r2SCAN + SOC gives Bi₂Ge₂Te₅ (R3m) (remark: The undoped crystal's own electrons and holes change the coefficient by 10 μV/K or more up to 10¹⁹ per cm³ at 300 K, up to 10²⁰ at 600 K and up to 10²⁰ at 900 K, and the second set's often at heavier doping and lower temperature too. Those values, of which some even have their sign reversed, hang on the overlap, and on giving electrons and holes the same relaxation time. r2SCAN can close a real gap. HSE06 gives these bands no gap) an intrinsic thermopower at 300 K with a scattering rate proportional to the density of states of 66 uV/K, an intrinsic thermopower at 600 K with a scattering rate proportional to the density of states of 48 uV/K and an intrinsic thermopower at 900 K with a scattering rate proportional to the density of states of 35 uV/K.
HSE06 + SOC gives B20 GaPd an intrinsic thermopower at 300 K with a scattering rate proportional to the density of states of -8 uV/K, an intrinsic thermopower at 600 K with a scattering rate proportional to the density of states of -12 uV/K and an intrinsic thermopower at 900 K with a scattering rate proportional to the density of states of -15 uV/K.
r2SCAN + SOC predicts that pyrite-type As₂Pd (remark: The undoped crystal's own electrons and holes change the coefficient by 10 μV/K or more up to 10²¹ per cm³ at 300 K, up to 10²¹ at 600 K and up to 10²¹ at 900 K, and the second set's often at heavier doping and lower temperature too. Those values hang on the overlap, and on giving electrons and holes the same relaxation time. r2SCAN can close a real gap. HSE06 gives these bands no gap) has an intrinsic thermopower at 300 K with a scattering rate proportional to the density of states of 16 uV/K, an intrinsic thermopower at 600 K with a scattering rate proportional to the density of states of 14 uV/K and an intrinsic thermopower at 900 K with a scattering rate proportional to the density of states of 8 uV/K.
r2SCAN + SOC predicts that HoS₂Tl (R3̄m) has an intrinsic thermopower at 900 K with a scattering rate proportional to the density of states of 859 uV/K.
r2SCAN + SOC gives CaSe₆Sn₅ (C2/m) (remark: The undoped crystal's own electrons and holes change the coefficient by 10 μV/K or more up to 10¹⁹ per cm³ at 600 K and up to 10¹⁹ at 900 K, and the second set's often at heavier doping and lower temperature too. Those values hang on the gap, and on giving electrons and holes the same relaxation time. r2SCAN usually makes a gap too narrow. HSE06 gives these bands a gap of 0.35 eV) an intrinsic thermopower at 300 K with a scattering rate proportional to the density of states of 28 uV/K, an intrinsic thermopower at 600 K with a scattering rate proportional to the density of states of 30 uV/K and an intrinsic thermopower at 900 K with a scattering rate proportional to the density of states of 14 uV/K.
r2SCAN + SOC predicts that CuInZrSeS2 (Cmcm) (remark: The undoped crystal's own electrons and holes change the coefficient by 10 μV/K or more up to 10¹⁸ per cm³ at 600 K and up to 10¹⁹ at 900 K, and the second set's often at heavier doping and lower temperature too. Those values hang on the gap, and on giving electrons and holes the same relaxation time. r2SCAN usually makes a gap too narrow) has an intrinsic thermopower at 300 K with a scattering rate proportional to the density of states of 328 uV/K, an intrinsic thermopower at 600 K with a scattering rate proportional to the density of states of 138 uV/K and an intrinsic thermopower at 900 K with a scattering rate proportional to the density of states of 73 uV/K.
HSE06 + SOC predicts that HgSSn (Cmcm) has an intrinsic thermopower at 300 K with a scattering rate proportional to the density of states of 30 uV/K, an intrinsic thermopower at 600 K with a scattering rate proportional to the density of states of 32 uV/K and an intrinsic thermopower at 900 K with a scattering rate proportional to the density of states of 23 uV/K.
r2SCAN + SOC predicts that Bi4SeS5 (C2/m) (remark: The undoped crystal's own electrons and holes change the coefficient by 10 μV/K or more up to 10¹⁸ per cm³ at 300 K, up to 10²⁰ at 600 K and up to 10²⁰ at 900 K, and the second set's often at heavier doping and lower temperature too. Those values, of which some even have their sign reversed, hang on the gap, and on giving electrons and holes the same relaxation time. r2SCAN usually makes a gap too narrow. HSE06 gives these bands a gap of 0.44 eV) has an intrinsic thermopower at 300 K with a scattering rate proportional to the density of states of -446 uV/K, an intrinsic thermopower at 600 K with a scattering rate proportional to the density of states of -242 uV/K and an intrinsic thermopower at 900 K with a scattering rate proportional to the density of states of -174 uV/K.
HSE06 + SOC predicts that AlCoMnTa (F4̄3m) has an intrinsic thermopower at 900 K with a scattering rate proportional to the density of states of 683 uV/K.
HSE06 + SOC gives BaP₂SrZn (Cmc2₁) an intrinsic thermopower at 600 K with a scattering rate proportional to the density of states of -592 uV/K and an intrinsic thermopower at 900 K with a scattering rate proportional to the density of states of -510 uV/K.
r2SCAN + SOC gives ordered Cd₀.₅Zn₀.₅O (P4̄m2) (remark: The undoped crystal's own electrons and holes change the coefficient by 10 μV/K or more up to 10¹⁹ per cm³ at 600 K and up to 10²⁰ at 900 K, and the second set's often at heavier doping and lower temperature too. Those values, of which some even have their sign reversed, hang on the gap, and on giving electrons and holes the same relaxation time. r2SCAN usually makes a gap too narrow. HSE06 gives these bands a gap of 1.44 eV) an intrinsic thermopower at 300 K with a scattering rate proportional to the density of states of -547 uV/K, an intrinsic thermopower at 600 K with a scattering rate proportional to the density of states of -244 uV/K and an intrinsic thermopower at 900 K with a scattering rate proportional to the density of states of -153 uV/K.
r2SCAN + SOC predicts that ScZn3P3 (P63/mmc) (remark: The undoped crystal's own electrons and holes change the coefficient by 10 μV/K or more up to 10¹⁹ per cm³ at 600 K and up to 10²⁰ at 900 K, and the second set's often at heavier doping and lower temperature too. Those values hang on the gap, and on giving electrons and holes the same relaxation time. r2SCAN usually makes a gap too narrow) has an intrinsic thermopower at 300 K with a scattering rate proportional to the density of states of 500 uV/K, an intrinsic thermopower at 600 K with a scattering rate proportional to the density of states of 262 uV/K and an intrinsic thermopower at 900 K with a scattering rate proportional to the density of states of 174 uV/K.
HSE06 + SOC predicts that Ba₄O₈RhSb (Cmmm) has an intrinsic thermopower at 900 K with a scattering rate proportional to the density of states of -1073 uV/K.
r2SCAN + SOC predicts that La5GaSe8 (I-4) has an intrinsic thermopower at 900 K with a scattering rate proportional to the density of states of -145 uV/K.
r2SCAN + SOC predicts that perovskite BaHfS₃ has an intrinsic thermopower at 900 K with a scattering rate proportional to the density of states of -811 uV/K.
r2SCAN + SOC predicts that Cd₂MgO₄Zn (Imma) (remark: The undoped crystal's own electrons and holes change the coefficient by 10 μV/K or more up to 10¹⁸ per cm³ at 900 K, and the second set's often at heavier doping and lower temperature too. Those values hang on the gap, and on giving electrons and holes the same relaxation time. r2SCAN usually makes a gap too narrow. HSE06 gives these bands a gap of 1.92 eV) has an intrinsic thermopower at 600 K with a scattering rate proportional to the density of states of -791 uV/K and an intrinsic thermopower at 900 K with a scattering rate proportional to the density of states of -512 uV/K.
r2SCAN + SOC predicts that GeInLaS₄ (P2₁) has an intrinsic thermopower at 900 K with a scattering rate proportional to the density of states of 259 uV/K.
HSE06 + SOC predicts that Sc₂Te₃ (R3̄) has an intrinsic thermopower at 300 K with a scattering rate proportional to the density of states of 882 uV/K, an intrinsic thermopower at 600 K with a scattering rate proportional to the density of states of 444 uV/K and an intrinsic thermopower at 900 K with a scattering rate proportional to the density of states of 304 uV/K.
r2SCAN + SOC gives BaSn2O3 (C2/c) an intrinsic thermopower at 900 K with a scattering rate proportional to the density of states of -22 uV/K.
HSE06 + SOC gives Ga₃Ir (P4₂/mnm) an intrinsic thermopower at 300 K with a scattering rate proportional to the density of states of -56 uV/K, an intrinsic thermopower at 600 K with a scattering rate proportional to the density of states of -48 uV/K and an intrinsic thermopower at 900 K with a scattering rate proportional to the density of states of -39 uV/K.
r2SCAN + SOC gives BaPb (Cmcm) (remark: The undoped crystal's own electrons and holes change the coefficient by 10 μV/K or more up to 10²¹ per cm³ at 300 K, up to 10²¹ at 600 K and up to 10²¹ at 900 K, and the second set's often at heavier doping and lower temperature too. Those values, of which some even have their sign reversed, hang on the overlap, and on giving electrons and holes the same relaxation time. r2SCAN can close a real gap. HSE06 gives these bands no gap) an intrinsic thermopower at 300 K with a scattering rate proportional to the density of states of 5 uV/K, an intrinsic thermopower at 600 K with a scattering rate proportional to the density of states of 18 uV/K and an intrinsic thermopower at 900 K with a scattering rate proportional to the density of states of 28 uV/K.
r2SCAN + SOC predicts that Bi₂In₂Se₅ (P3̄m1) (remark: The undoped crystal's own electrons and holes change the coefficient by 10 μV/K or more up to 10²⁰ per cm³ at 300 K, up to 10²¹ at 600 K and up to 10²¹ at 900 K, and the second set's often at heavier doping and lower temperature too. Those values, of which some even have their sign reversed, hang on the overlap, and on giving electrons and holes the same relaxation time. r2SCAN can close a real gap. HSE06 gives these bands no gap) has an intrinsic thermopower at 600 K with a scattering rate proportional to the density of states of 4 uV/K and an intrinsic thermopower at 900 K with a scattering rate proportional to the density of states of 2 uV/K.
r2SCAN + SOC predicts that AlBaBiS₄ (P2₁/m) has an intrinsic thermopower at 900 K with a scattering rate proportional to the density of states of 623 uV/K.
r2SCAN + SOC predicts that ZrTiSe4 (P2/m) (remark: The undoped crystal's own electrons and holes change the coefficient by 10 μV/K or more up to 10¹⁹ per cm³ at 300 K, up to 10²⁰ at 600 K and up to 10²⁰ at 900 K, and the second set's often at heavier doping and lower temperature too. Those values hang on the overlap, and on giving electrons and holes the same relaxation time. r2SCAN can close a real gap. HSE06 gives these bands a gap of 0.23 eV) has an intrinsic thermopower at 300 K with a scattering rate proportional to the density of states of 64 uV/K, an intrinsic thermopower at 600 K with a scattering rate proportional to the density of states of 66 uV/K and an intrinsic thermopower at 900 K with a scattering rate proportional to the density of states of 68 uV/K.